[PET-MAD-S 1.6 (machine-learned potential)] orthorhombic Cs2Cu2SSe in Amm2: unit cell volume = 423.7 Å³, number of formula units Z = 2
[DFT (LDA)] orthorhombic F3PS in Pmn21: cell volume V = 162.2 Å³, number of formula units Z = 2
[DFT-r2SCAN] tetragonal CsCuO in I4/mmm: unit cell volume (Z = 8) = 587.3 Å³
[r2SCAN-L] trigonal K5P2Rb in P3m1: cell volume V = 282.9 Å³, number of atoms in the cell = 8